Computed values

LaMoP3 (space group Ama2) by GGA-PBEsol -> unit cell volume (20 atoms) 466.0 Å³
sodium silver telluride (Na7AgTe4) (space group P-43m) by r2SCAN+rVV10 -> unit cell volume (12 atoms) 362.9 Å³